r2SCAN+U+rVV10 gives CuSeO3 [P21/m] a field gradient Vzz (Cu) of -7.56 ×10²¹ V/m², a field gradient's asymmetry (Cu) of 0.31, a quadrupole coupling size (Cu) of 40.2 MHz, a highest NQR line (Cu) of 20.4 MHz, a field gradient Vzz (Se) of -37.2 ×10²¹ V/m² and a field gradient's asymmetry (Se) of 0.23.